Computed values

Compound	Symmetry	Case	Theory	Result
MgMn3Te4	P-4m2	at 300 K	r2SCAN+rVV10	lattice thermal conductivity κL 8.0 W/mK; monoisotopic lattice thermal conductivity 8.1 W/mK; phonon thermal conductivity κph in grains of size 100 nm 3.2 W/mK; lattice thermal diffusivity (D_lat) 6.3 mm²/s; volumetric specific heat at constant volume 1.26 MJ/(m³ K); heat-capacity-weighted anharmonic phonon linewidth as a percentage of frequency 1.2
tetragonal CaCuN	P4₂/mmc, no. 131	evaluated at temperature T = 300 K	DFT (r2SCAN)	phonon thermal conductivity along the a axis 14 W/mK; lattice thermal conductivity κl in the b direction 14 W/mK; κ_lat (c axis) 5.8 W/mK
tetragonal RaAc₂PtO₅	P4/mbm, no. 127	evaluated at temperature T = 600 K	DFT (r2SCAN)	phonon thermal conductivity along the a axis 1.5 W/mK; lattice thermal conductivity κl in the b direction 1.5 W/mK; κ_lat (c axis) 1.6 W/mK
monoclinic Gd₃Y₁₃O₂₄	C2, no. 5	evaluated at temperature T = 300 K	DFT (r2SCAN)	lattice thermal conductivity κL 10 W/mK; monoisotopic lattice thermal conductivity 10 W/mK; phonon thermal conductivity κph in grains of size 100 nm 4.8 W/mK; lattice thermal diffusivity (D_lat) 4.6 mm²/s; volumetric specific heat at constant volume 2.24 MJ/(m³ K); heat-capacity-weighted anharmonic phonon linewidth as a percentage of frequency 1.4
NaSrAs	P-62m	at 300 K	r2SCAN+rVV10	lattice thermal conductivity κL 2.8 W/mK; monoisotopic lattice thermal conductivity 2.8 W/mK; phonon thermal conductivity κph in grains of size 100 nm 2.1 W/mK; lattice thermal diffusivity (D_lat) 1.9 mm²/s; volumetric specific heat at constant volume 1.49 MJ/(m³ K); heat-capacity-weighted anharmonic phonon linewidth as a percentage of frequency 1.3
trigonal Ba₃SeS₂	P3̄m1, no. 164	evaluated at temperature T = 300 K	r2SCAN+rVV10	lattice thermal conductivity κL 4.9 W/mK; monoisotopic lattice thermal conductivity 4.9 W/mK; phonon thermal conductivity κph in grains of size 100 nm 3.1 W/mK; lattice thermal diffusivity (D_lat) 4.1 mm²/s; volumetric specific heat at constant volume 1.19 MJ/(m³ K); heat-capacity-weighted anharmonic phonon linewidth as a percentage of frequency 1.8
tetragonal NaMgAs	P4/nmm, no. 129	evaluated at temperature T = 300 K	DFT (r2SCAN)	phonon thermal conductivity along the a axis 2.8 W/mK; lattice thermal conductivity κl in the b direction 2.8 W/mK; κ_lat (c axis) 1.5 W/mK
orthorhombic Sr₄CoNbO₈	Cmmm, no. 65	evaluated at temperature T = 600 K	r2SCAN+U	lattice thermal conductivity κL 3.4 W/mK; monoisotopic lattice thermal conductivity 3.4 W/mK; phonon thermal conductivity κph in grains of size 100 nm 2.7 W/mK; lattice thermal diffusivity (D_lat) 1.2 mm²/s; volumetric specific heat at constant volume 2.90 MJ/(m³ K); heat-capacity-weighted anharmonic phonon linewidth as a percentage of frequency 4.4
orthorhombic BaNiC₂	Amm2, no. 38	evaluated at temperature T = 600 K	DFT (r2SCAN)	lattice thermal conductivity κL 5.3 W/mK; monoisotopic lattice thermal conductivity 5.4 W/mK; phonon thermal conductivity κph in grains of size 100 nm 3.8 W/mK; lattice thermal diffusivity (D_lat) 2.2 mm²/s; volumetric specific heat at constant volume 2.39 MJ/(m³ K); heat-capacity-weighted anharmonic phonon linewidth as a percentage of frequency 3.5
rhombohedral ZnMnTi₂O₆	R3, no. 146	evaluated at temperature T = 300 K	r2SCAN+U	lattice thermal conductivity κL 5.5 W/mK; monoisotopic lattice thermal conductivity 5.5 W/mK; phonon thermal conductivity κph in grains of size 100 nm 3.8 W/mK; lattice thermal diffusivity (D_lat) 1.8 mm²/s; volumetric specific heat at constant volume 2.99 MJ/(m³ K); heat-capacity-weighted anharmonic phonon linewidth as a percentage of frequency 3.0
orthorhombic Sm₂US₅	Pnma, no. 62	evaluated at temperature T = 300 K	DFT (r2SCAN)	phonon thermal conductivity along the a axis 2.0 W/mK; lattice thermal conductivity κl in the b direction 2.5 W/mK; κ_lat (c axis) 2.3 W/mK
triclinic Ba₂CrN₃	P1̄, no. 2	evaluated at temperature T = 300 K	DFT (r2SCAN)	lattice thermal conductivity κL 3.0 W/mK; monoisotopic lattice thermal conductivity 3.0 W/mK; phonon thermal conductivity κph in grains of size 100 nm 2.0 W/mK; lattice thermal diffusivity (D_lat) 1.6 mm²/s; volumetric specific heat at constant volume 1.83 MJ/(m³ K); heat-capacity-weighted anharmonic phonon linewidth as a percentage of frequency 2.1
orthorhombic ZrSn₂Se₄	Pbam, no. 55	evaluated at temperature T = 300 K	r2SCAN+rVV10	lattice thermal conductivity κL 1.2 W/mK; monoisotopic lattice thermal conductivity 1.3 W/mK; phonon thermal conductivity κph in grains of size 100 nm 1.1 W/mK; lattice thermal diffusivity (D_lat) 0.88 mm²/s; volumetric specific heat at constant volume 1.40 MJ/(m³ K); heat-capacity-weighted anharmonic phonon linewidth as a percentage of frequency 2.8
marcasite-type nickel diselenide	-	evaluated at temperature T = 600 K	DFT (r2SCAN)	lattice thermal conductivity κL 5.0 W/mK; monoisotopic lattice thermal conductivity 5.2 W/mK; phonon thermal conductivity κph in grains of size 100 nm 4.0 W/mK; lattice thermal diffusivity (D_lat) 2.3 mm²/s; volumetric specific heat at constant volume 2.19 MJ/(m³ K); heat-capacity-weighted anharmonic phonon linewidth as a percentage of frequency 2.2
monoclinic Ba₅Bi₂O₁₀	Cc, no. 9	evaluated at temperature T = 300 K	DFT (r2SCAN)	phonon thermal conductivity along the a axis 0.74 W/mK; lattice thermal conductivity κl in the b direction 0.70 W/mK; κ_lat (c axis) 0.81 W/mK
monoclinic AgSnTeO₆	C2/c, no. 15	evaluated at temperature T = 300 K	DFT (r2SCAN)	lattice thermal conductivity κL 7.2 W/mK; monoisotopic lattice thermal conductivity 7.3 W/mK; phonon thermal conductivity κph in grains of size 100 nm 4.7 W/mK; lattice thermal diffusivity (D_lat) 3.0 mm²/s; volumetric specific heat at constant volume 2.40 MJ/(m³ K); heat-capacity-weighted anharmonic phonon linewidth as a percentage of frequency 1.0